Calculated properties

Zr5Pd3 (space group Pmmm)
functional: r2SCAN meta-GGA
average QTAIM atomic volume of Zr: 17.2 Å3
average QTAIM atomic volume of Pd: 23.1 Å3

TlHo (space group Pm3̄m)
functional: r2SCAN meta-GGA
average QTAIM atomic volume of Ho: 19.3 Å3
average QTAIM atomic volume of Tl: 33.4 Å3

Np₃ScK₄O₁₂ (space group C2/m)
functional: r2SCAN+U
average QTAIM atomic volume of K: 17.7 Å3
average QTAIM atomic volume of Sc: 9.1 Å3
average QTAIM atomic volume of Np: 14.1 Å3
average QTAIM atomic volume of O: 14.7 Å3

Ag₂O₃ (space group Fdd2)
functional: r2SCAN meta-GGA
average QTAIM atomic volume of Ag: 13.9 Å3
average QTAIM atomic volume of O: 11.6 Å3

ZrSc₂Se (space group Cmcm)
functional: r2SCAN meta-GGA
average QTAIM atomic volume of Sc: 13.9 Å3
average QTAIM atomic volume of Zr: 29.5 Å3
average QTAIM atomic volume of Se: 25.8 Å3

TiCu₃O₄ (space group C2/m)
functional: r2SCAN+U
average QTAIM atomic volume of Cu: 13.6 Å3
average QTAIM atomic volume of Ti: 6.8 Å3
average QTAIM atomic volume of O: 11.9 Å3

TaPdPt6 (space group P4/mmm)
functional: r2SCAN meta-GGA
average QTAIM atomic volume of Ta: 11.4 Å3
average QTAIM atomic volume of Pd: 14.0 Å3
average QTAIM atomic volume of Pt: 16.2 Å3

NiSn3F9 (space group Cc)
functional: r2SCAN+U
average QTAIM atomic volume of Ni: 8.8 Å3
average QTAIM atomic volume of Sn: 21.5 Å3
average QTAIM atomic volume of F: 15.2 Å3

CdCuBr₄ (space group P2₁/c)
functional: r2SCAN+U+rVV10
average QTAIM atomic volume of Cu: 12.2 Å3
average QTAIM atomic volume of Cd: 16.9 Å3
average QTAIM atomic volume of Br: 32.5 Å3

KSr2NbO5 (space group Immm)
functional: r2SCAN meta-GGA
average QTAIM atomic volume of K: 20.0 Å3
average QTAIM atomic volume of Sr: 17.3 Å3
average QTAIM atomic volume of Nb: 8.9 Å3
average QTAIM atomic volume of O: 15.8 Å3

BaLaMn2Se5 (space group P4/mmm)
functional: r2SCAN+rVV10
average QTAIM atomic volume of Ba: 29.3 Å3
average QTAIM atomic volume of La: 21.5 Å3
average QTAIM atomic volume of Mn: 12.9 Å3
average QTAIM atomic volume of Se: 31.8 Å3

SiO₂ (space group C2/c)
functional: r2SCAN meta-GGA
average QTAIM atomic volume of Si: 2.7 Å3
average QTAIM atomic volume of O: 18.5 Å3

Sr2Sn2Bi (space group Cmmm)
functional: r2SCAN+rVV10
average QTAIM atomic volume of Sr: 21.8 Å3
average QTAIM atomic volume of Sn: 36.7 Å3
average QTAIM atomic volume of Bi: 48.7 Å3

IrNiBa₂ (space group R3m)
functional: r2SCAN+rVV10
average QTAIM atomic volume of Ba: 42.6 Å3
average QTAIM atomic volume of Ni: 17.7 Å3
average QTAIM atomic volume of Ir: 27.9 Å3

LaPtIn4 (space group Cmcm)
functional: r2SCAN meta-GGA
average QTAIM atomic volume of La: 24.1 Å3
average QTAIM atomic volume of Pt: 25.3 Å3
average QTAIM atomic volume of In: 23.8 Å3

CoNi₂Ge (space group P4/mmm)
functional: r2SCAN meta-GGA
average QTAIM atomic volume of Ni: 10.9 Å3
average QTAIM atomic volume of Co: 10.5 Å3
average QTAIM atomic volume of Ge: 12.7 Å3

In₂WTi₅ (space group I4/mmm)
functional: r2SCAN meta-GGA
average QTAIM atomic volume of Ti: 12.8 Å3
average QTAIM atomic volume of W: 28.6 Å3
average QTAIM atomic volume of In: 24.8 Å3

NiYGe (space group Imm2)
functional: r2SCAN meta-GGA
average QTAIM atomic volume of Y: 14.9 Å3
average QTAIM atomic volume of Ni: 16.9 Å3
average QTAIM atomic volume of Ge: 21.3 Å3

Ga₆Y₂Ca (space group P6/mmm)
functional: r2SCAN meta-GGA
average QTAIM atomic volume of Ca: 14.3 Å3
average QTAIM atomic volume of Y: 17.3 Å3
average QTAIM atomic volume of Ga: 23.9 Å3

Nb₂RaK₂O₇ (space group I4/mmm)
functional: r2SCAN meta-GGA
average QTAIM atomic volume of K: 19.2 Å3
average QTAIM atomic volume of Ra: 22.9 Å3
average QTAIM atomic volume of Nb: 9.2 Å3
average QTAIM atomic volume of O: 14.3 Å3

Pa₃CeK₄O₁₂ (space group Im3̄m)
functional: r2SCAN meta-GGA
average QTAIM atomic volume of K: 19.0 Å3
average QTAIM atomic volume of Ce: 15.7 Å3
average QTAIM atomic volume of Pa: 15.5 Å3
average QTAIM atomic volume of O: 16.1 Å3

Sr₅RaO₆ (space group C2/m)
functional: r2SCAN meta-GGA
average QTAIM atomic volume of Ra: 26.8 Å3
average QTAIM atomic volume of Sr: 17.3 Å3
average QTAIM atomic volume of O: 17.5 Å3

Co3Cu2Al8 (space group Cmmm)
functional: r2SCAN meta-GGA
average QTAIM atomic volume of Co: 23.7 Å3
average QTAIM atomic volume of Cu: 24.8 Å3
average QTAIM atomic volume of Al: 7.8 Å3

La8AgGa2 (space group C2/m)
functional: r2SCAN meta-GGA
average QTAIM atomic volume of La: 30.5 Å3
average QTAIM atomic volume of Ag: 34.0 Å3
average QTAIM atomic volume of Ga: 33.7 Å3